Crystal, Symmetry, System, Theory, Work function φ [eV]
monoclinic TiTa2Nb2(100) slab, C2/m, film 13.4 angstroms in thickness, LDA, 3.63
hexagonal Zr5ZnSb3(10-10) slab, P6_3/mcm, "Sb-terminated, with Zr beneath", r²SCAN, 4.12
tetragonal Li5SiSb4(100) slab, P4/m, -, r²SCAN, 3.87
MgCu2-type ZrFe2(100) slab, -, "Zr-terminated, with 2 Fe beneath", r²SCAN, 3.26
orthorhombic La2Cu2Sn(041) slab, Cmmm, -, r²SCAN, 2.82
tetragonal LaPd4In2(001) slab, I4/mmm, "terminated by 2 In, with LaPd4 beneath", r²SCAN, 4.18
orthorhombic La3B4(100) slab, Immm, film 4.8 angstroms in thickness, r²SCAN, 2.42
TbPdIn, P-62m, "(11-20) surface, ending in 2 In over 3 Pd", r²SCAN, 3.95
hexagonal La3Pd2CuIn3(10-10) slab, P-62m, film 6.6 angstroms in thickness, HSE06, 2.58
orthorhombic Y2Ru2In(101) slab, Immm, "In-terminated, with Y beneath", r²SCAN, 3.86
orthorhombic YPdGa2(010) slab, Cmcm, "Pd-terminated, with 2 Ga beneath", r²SCAN, 4.39
TmNi4Au, F-43m, "(111) surface, ending in Au over Ni", r²SCAN, 4.88